Ni₄O(PO₄)₂ in P1̄, No. 2 by r2SCAN+U => energy above the convex hull 41 meV atom⁻¹, theoretical density 4.47 g/cc